DFT results

Calculations on ordered Mg0.8Cd0.2S (I-4m2, #119) (at 300 K) with r²SCAN yield a frequency below which phonons contribute 50% of κ_L of 71 1/cm and a frequency below which phonons contribute 90% of κ_L of 161 1/cm. With r²SCAN, we obtain for CaAu2F8 (I422, #97) (at 300 K) a frequency below which phonons contribute 50% of κ_L of 37 1/cm and a frequency below which phonons contribute 90% of κ_L of 117 1/cm. Calculations on PrTbYb2S6 (P2_1/m, #11) (at 300 K) with r²SCAN+rVV10 yield a frequency below which phonons contribute 50% of κ_L of 44 1/cm and a frequency below which phonons contribute 90% of κ_L of 98 1/cm. With r²SCAN+rVV10, we obtain for ordered Cd0.5Zn0.5Se (I-42d, #122) (at 300 K) a frequency below which phonons contribute 50% of κ_L of 29 1/cm and a frequency below which phonons contribute 90% of κ_L of 82 1/cm. With r²SCAN, we obtain for D022 NbAl3 (at 300 K) a frequency below which phonons contribute 50% of κ_L of 173 1/cm and a frequency below which phonons contribute 90% of κ_L of 283 1/cm.